Within DFT-r2SCAN, ZrCuSiAs-type SmMnAsO (P4/nmm) (remark: 4f moments left out) is found to have a net moment per formula unit of 0.00 μB.

KInAs4 (Fdd2) was studied in DFT-r2SCAN, where its net moment per formula unit equals 0.00 μB.

Within DFT-r2SCAN, Cs2Ba3Mn2Mo3O20 (I-4) is found to have a net moment per formula unit of 0.00 μB.

YNb2Ga4 (I4/mmm) was studied in DFT-r2SCAN, where its net moment per formula unit equals 0.00 μB.

Within HSE12s, NiAg2Mn2O6 (R-3) (remark: not the ground state) is found to have a net moment per formula unit of 8.00 μB.

Li3Pd4Sb (Im-3m) was studied in r2SCAN+rVV10, where its net moment per formula unit equals 0.00 μB.

PbFeCr2F8 (P-1) was studied in r2SCAN+U, where its net moment per formula unit equals 4.00 μB.

PaSc3OsPt3Sb4 (R3m) was studied in DFT-r2SCAN, where its net moment per formula unit equals 0.00 μB.

Ba2PdSn (Pmmn) was studied in DFT-r2SCAN, where its net moment per formula unit equals 0.00 μB.

Within DFT-r2SCAN, Nb4W2Mo3 (P-3m1) is found to have a net moment per formula unit of 0.00 μB.

Sr2AlAsO6 (Fm-3m) was studied in r2SCAN+rVV10, where its net moment per formula unit equals 0.00 μB.

Within DFT (LDA), Sc2Ni3MnGe4 (P-4m2) (remark: doubtful; another spin order may be lower) is found to have a net moment per formula unit of 1.72 μB.

Within r2SCANh, Sm4Lu2O9 (C2/m) (remark: 4f moments left out) is found to have a net moment per formula unit of 0.00 μB.

Within DFT-r2SCAN, YRh3H (Pm-3m) is found to have a net moment per formula unit of 0.00 μB.

Within vdW-DF-cx, SnTe2 (P-3m1) is found to have a net moment per formula unit of 0.00 μB.

Within r2SCAN+rVV10, BaAgN (P42/mmc) is found to have a net moment per formula unit of 0.00 μB.

IrV2O6 (P21/c) was studied in DFT-r2SCAN, where its net moment per formula unit equals 1.00 μB.

Within DFT-r2SCAN, YAlSi2O4N2 (C2/c) is found to have a net moment per formula unit of 0.00 μB.

Mg2CoZn2Cd (C2/m) was studied in DFT-r2SCAN (remark: another spin order may be lower), where its net moment per formula unit equals 1.33 μB.

Y2Mn4SnSi3 (Amm2) was studied in MS-B86bl (remark: another spin order may be lower), where its net moment per formula unit equals 8.62 μB.

Within DFT-r2SCAN, BaTi(BO3)2 (R-3m) is found to have a net moment per formula unit of 0.00 μB.

InAlTe2 (I-42d) was studied in r2SCAN+rVV10, where its net moment per formula unit equals 0.00 μB.

Within DFT-r2SCAN, Fe5Pt4 (I4/mmm) is found to have a net moment per formula unit of 16.92 μB.

WMoC (Pna21) was studied in DFT-r2SCAN, where its net moment per formula unit equals 0.00 μB.

FeNbO4 (P21212) was studied in r2SCAN+U, where its net moment per formula unit equals 0.00 μB.

Within r2SCAN+rVV10, Ni2Sb2Se5 (P2/m) is found to have a net moment per formula unit of 0.10 μB.

In3V2NiSe6 (P-62m) was studied in DFT (LDA), where its net moment per formula unit equals 0.00 μB.

RuSb (P63/mmc) was studied in r2SCAN+rVV10, where its net moment per formula unit equals 0.00 μB.

Within DFT-PBEsol, IrRh2Co2Ni3 (Fmmm) (remark: another spin order may be lower) is found to have a net moment per formula unit of 6.24 μB.

Within r2SCAN+U, NiCrAc2O6 (I4/mmm) is found to have a net moment per formula unit of 4.0 μB.

KTiSb (P4/nmm) was studied in r2SCAN+rVV10 (remark: the magnetic order is undecided), where its net moment per formula unit equals 2.00 μB.

Ca7N10 (C2/m) was studied in DFT-r2SCAN, where its net moment per formula unit equals 0.00 μB.